Computed values

- AgPt2Mo (P4/mmm): MACE-MPA-0 (machine-learned potential) bulk modulus 175 GPa